Simulation summary

Within r2SCAN, orthorhombic SrBaGe₃ (Cmmm) is found to have an electrons per atom (filled shells, Ba 5p) of 6.0, a band centre from the Fermi level (filled shells, Ba 5p) of -13.26 eV, an electrons per atom (filled shells, Ge 4s) of 1.6, a band centre from the Fermi level (filled shells, Ge 4s) of -7.63 eV, an electrons per atom (filled shells, Ge 4p) of 3.3 and a band centre from the Fermi level (filled shells, Ge 4p) of -1.72 eV.